DFT results

Task: estimate the r2SCAN result for FeMn6LuO12 (C2/m) (remark: another spin order may be lower).
Answer: total spin moment 27.30 μB/formula unit

Task: estimate the r2SCAN result for UAuGa (P63/mmc).
Answer: total spin moment 0.00 μB/formula unit

Task: estimate the r2SCAN result for NiAuLi4O5 (Cmcm).
Answer: total spin moment 0.00 μB/formula unit

Task: estimate the r2SCAN result for FeLi2KO3 (Cmcm).
Answer: total spin moment 0.00 μB/formula unit

Q: What does r2SCAN give for Ni12Zn9Sn2Ge (Pmmm)?
A: The total spin moment is 0.00 μB/formula unit.

Task: estimate the r2SCAN result for WSiB (P6_3mc).
Answer: total spin moment 0.00 μB/formula unit

Q: What does PBE give for Fe5Co2MnNi2 (P4/mmm) (remark: another spin order may be lower)?
A: The total spin moment is 19.23 μB/formula unit.

Q: What does r2SCAN give for CaTiRh (P4/nmm)?
A: The total spin moment is 0.00 μB/formula unit.

Q: What does r2SCAN give for Sr2Si5N8 (Pnma)?
A: The total spin moment is 0.00 μB/formula unit.

Task: estimate the PBEsol result for Co2RhRu (P3m1) (remark: another spin order may be lower).
Answer: total spin moment 2.99 μB/formula unit

Task: estimate the r2SCAN+D3(BJ)-ATM result for ReNaCl6 (R-3) (remark: another spin order may be lower).
Answer: total spin moment 2.0 μB/formula unit

Q: What does PBEsol+SOC give for GaMn6ZrSi5 (P-6m2) (remark: other calculations of this phase find no net moment)?
A: The total spin moment is 10.07 μB/formula unit.

Task: estimate the r2SCAN+rVV10 result for PaTl3Se4 (P2/c).
Answer: total spin moment 0.00 μB/formula unit

Task: estimate the r2SCAN result for BeSiP2 (P-4m2).
Answer: total spin moment 0.00 μB/formula unit

Q: What does PBEsol give for Li5Cu9Al2Si4 (P-4m2)?
A: The total spin moment is 0.00 μB/formula unit.

Task: estimate the rev-vdW-DF2 result for AsP7 (Cm).
Answer: total spin moment 0.00 μB/formula unit

Q: What does PBEsol give for Mn3HgS2Te2 (P3m1) (remark: not the ground state)?
A: The total spin moment is 14.63 μB/formula unit.

Q: What does PBEsol give for SnNi2O4 (Fd-3m) (remark: not the ground state)?
A: The total spin moment is 4.00 μB/formula unit.

Q: What does r2SCAN give for double perovskite neodymium magnesium titanate (remark: 4f moments left out)?
A: The total spin moment is 0.00 μB/formula unit.

Task: estimate the optB88-vdW result for OsCa2O4 (Cmce) (remark: another spin order may be lower).
Answer: total spin moment 0.84 μB/formula unit

Q: What does WC give for AlAgCu2Ni (Pm)?
A: The total spin moment is 0.20 μB/formula unit.

Task: estimate the r2SCAN result for Al3Ag6Mg (P2_1/m).
Answer: total spin moment 0.00 μB/formula unit

Task: estimate the vdW-DF-cx result for BiMoO4(IO3) (P3).
Answer: total spin moment 0.00 μB/formula unit

Q: What does r2SCAN give for Nb2Hf3Si3 (P6_3/mcm)?
A: The total spin moment is 0.00 μB/formula unit.